First-principles data

With r²SCAN+U, we obtain for AlVF5 in Immm an elastic constant (C11) of 269 GPa, an elastic constant (C12) of 70.3 GPa, an elastic constant (C13) of 24.0 GPa, an elastic constant (C22) of 178 GPa, an elastic constant (C23) of 18.1 GPa and an elastic constant (C33) of 359 GPa.
Calculations on Al2Se5 in C2/m with rev-vdW-DF2 yield a density of 4.29 g/cm³ and an energy above competing phases of 23 meV/atom.
Calculations on La2CoTi3O10 in I-4m2 with r²SCAN+U yield an elastic constant (C11) of 335 GPa, an elastic constant (C12) of 89.7 GPa, an elastic constant (C13) of 112 GPa, an elastic constant (C33) of 160 GPa, an elastic constant (C44) of 64.3 GPa and an elastic constant (C66) of 99.0 GPa.
Calculations on a random mixed crystal of Cu<sub>2</sub>ZnSi<sub>0.083</sub>Ge<sub>0.917</sub>Te<sub>4</sub> in I-42m, No. 121 with hybrid DFT (HSE06) yield a calculated band gap of 0.39 eV.
Calculations on Y3Pa3Ge2Si9 in Imm2 with DFT (r2SCAN) yield a volume of 19.6 Å³/atom.
With r²SCAN+rVV10, we obtain for a neutral Cs vacancy in Ni<sub>2</sub>CsF<sub>6</sub> in I4<sub>1</sub>/amd, No. 141 (relative to the pure elements, supercell of 36 atoms) (remark: doubtful: it includes the strain energy of another functional's geometry) a defect formation energy of 6.14 eV.
With DFT (r2SCAN), we obtain for CaAg<sub>4</sub>As<sub>2</sub> in R-3m, No. 166 (remark: without LO-TO splitting) a top optical phonon of 177 cm-1.
Calculations on TiBiSbO<sub>6</sub> in P312, No. 149 with DFT (r2SCAN) yield a rms displacement along one axis at 298 K (Bi) of 0.089 Å, a rms displacement along one axis at 298 K (Ti) of 0.077 Å, a rms displacement along one axis at 298 K (Sb) of 0.064 Å and a rms displacement along one axis at 298 K (O) of 0.085 Å.
Calculations on Ba2Pt6ZnSi in R-3m with DFT (r2SCAN) yield a mean Bader basin volume (Ba) of 25.7 Å³, a mean Bader basin volume (Pt) of 23.3 Å³, a mean Bader basin volume (Zn) of 13.7 Å³ and a mean Bader basin volume (Si) of 9.2 Å³.
Calculations on RhFeMnGe in Pmn2<sub>1</sub>, No. 31 with DFT (r2SCAN) yield a bulk modulus of 149 GPa.
With HSE06+BSE, we obtain for GeBr<sub>4</sub> in C2/c, No. 15 (under 8 GPa) a binding energy of the lowest direct exciton of 0.711 eV, an energy of the lowest bright exciton of 3.235 eV and a refractive index at 589 nm with excitons of 2.300.
With r²SCAN+rVV10, we obtain for Al<sub>2</sub>AgCsBr<sub>8</sub> in P-3, No. 147 a band centre from the valence band top (filled shells, Br 4p) of -2.00 eV.
With r²SCAN+rVV10 with HSE06 band edges, we obtain for Cmcm La3TaO7(100) on I41/amd TiO2(112) a valence offset (film less substrate) of 2.82 eV and a conduction offset (film less substrate) of 4.15 eV.
With DFT (r2SCAN), we obtain for Ca3GaP3 in Cmce (at 600 K) a median free path (heat carriers) of 25 nm, a median speed (heat carriers) of 3.1 km/s and a median lifetime (heat carriers) of 6.0 ps.
With hybrid DFT (HSE06), we obtain for Sr on Hf's site next to W on Hf's site in HfZrO4 in Pc (an ordered alloy) (remark: the host may rearrange around Sr_Hf–W_Hf(+3); the host may rearrange around Sr_Hf(+1)) a binding energy (positive if they attract) (Sr_Hf(+1) + W_Hf(+2) → Sr_Hf–W_Hf(+3)) of 0.20 eV.
Calculations on PdCoCsF<sub>6</sub> in Imma, No. 74 with r²SCAN+U yield a volume of 16.4 Å³/atom.
Calculations on RhNi in C2/m, No. 12 with DFT (r2SCAN) yield a colour CIELAB (L*) of 88, a colour CIELAB (a*) of 2, a colour CIELAB (b*) of 0.00 and a colour CIELAB (C*) of 2.
Calculations on SrZrF6 in Cmme with G₀W₀@r²SCAN yield an electrons' onset of fast impact ionisation by G0W0 of 14.32 eV, a calculated band gap by G0W0, as the ionisation rates use it of 10.96 eV and a lifetime of electrons 15 eV above the conduction bottom by G0W0 of 5.55 fs.
Calculations on a neutral S vacancy (site 1 of 6) in HgCd<sub>6</sub>S<sub>6</sub>Se in R3m, No. 160 (cell size N<sub>atoms</sub> = 42) with hybrid DFT (HSE06) yield a calculated widest gap near the Fermi level of 1.524 eV and a calculated gap between filled and empty levels of 1.524 eV.
With DD-RSH-CAM, we obtain for F on O's site in ErPO4 in I41/amd (remark: 4f levels left out) a transition level above valence band (+1/-1) of 6.33 eV and a transition level below conduction band (+1/-1) of 3.78 eV.
Calculations on the (11-1) surface of SrCaCoN2 in C2/m with DFT (r2SCAN) yield a surface energy of 0.81 J/m2.
With DFT (PBEsol), we obtain for SnZn<sub>2</sub>GeAs<sub>4</sub> in Fmm2, No. 42 an energy relative to the I-4 order of 4.818 meV/atom.
Calculations on Ni8As in I4/mmm with DFT (r2SCAN) yield a nearest neighbours (Ni–Ni) of 2.44 Å and a nearest neighbours (Ni–As) of 2.49 Å.
Calculations on P42/mnm MoO2(100) on P4/mmm MnPt(101) with r²SCAN+rVV10 yield a work of separation of 1.49 J/m², a shortest distance across of 1.95 Å and a contact potential of 1.24 eV.